- HoMgCu2Zn2 [Imm2, No. 44]: r2SCAN density 7.68 g/cm³, energy above competing phases 23 meV/atom, states at Fermi level 0.40 per eV per atom
- BaSr5O6 [Cmmm, No. 65]: r2SCAN density 5.19 g/cm³, energy above competing phases 25 meV/atom, cohesive energy 5.25 eV/atom
- CsRbMn2H6 [Fm-3m]: r2SCAN+rVV10 density 4.00 g/cm³, energy above competing phases 82 meV/atom, cohesive energy 2.38 eV/atom
- RbPrSe2 [P63/mmc, No. 194]: PBE density 4.71 g/cm³
- NaMoO2 [R-3m, No. 166]: r2SCAN+U density 5.35 g/cm³, energy above competing phases -82 meV/atom
- Sr2CdBr6 [R-3m]: r2SCAN density 3.98 g/cm³, energy above competing phases 63 meV/atom, cohesive energy 3.31 eV/atom
- LaMnSiN [P4/nmm, No. 129]: r2SCAN density 6.05 g/cm³, energy above competing phases 27 meV/atom, cohesive energy 5.18 eV/atom, states at Fermi level 0.17 per eV per atom
- Pa2Ir2Sn [P4/mbm]: r2SCAN density 15.01 g/cm³, energy above competing phases -83 meV/atom, cohesive energy 6.97 eV/atom, states at Fermi level 0.62 per eV per atom